GGA-PBEsol predicts that Sr₃CaZn₄O₈ (space group Pm) has a unit cell volume of 211.1 Å³, a number of atoms in the cell of 16 and a volume per atom of 13.19 Å³.